First-principles data

## Ba4Hf3S10 (I4/mmm)
r²SCAN+rVV10 results
in-plane (ab) electron effective mass: 0.19 mₑ

## Ba2SrTi3O9 (Cmm2)
r²SCAN results
effective mass of electrons along the crystallographic a axis: 0.47 mₑ
b-axis electron effective mass: 0.48 mₑ
c-axis electron effective mass: 11 mₑ

## Rb2NaAlAs2 (Ibam)
r²SCAN+rVV10 results
c-axis electron effective mass: 0.18 mₑ
effective mass of electrons along the crystallographic a axis: 0.18 mₑ
b-axis electron effective mass: 0.19 mₑ

## AgInGa2Cl8 (P-3)
r²SCAN+rVV10 results
in-plane (ab) electron effective mass: 0.63 mₑ
c-axis electron effective mass: 0.81 mₑ

## RbUO3F (P21/m)
r²SCAN results
b-axis electron effective mass: 12 mₑ
effective electron mass at 19° to the ab-plane normal: 43 mₑ

## Rb2PbTeS (P21/m)
r²SCAN+rVV10 results
b-axis electron effective mass: 0.16 mₑ
electron effective mass m_e* at 4° to [101]: 1.8 mₑ
electron effective mass m_e* at 9° to [10−1]: 5.9 mₑ

## LuCu2O4 (I41/a)
r²SCAN results
in-plane (ab) electron effective mass: 1.3 mₑ
c-axis electron effective mass: 1.1 mₑ

## CsF3 (R-3m)
r²SCAN results
c-axis electron effective mass: 0.93 mₑ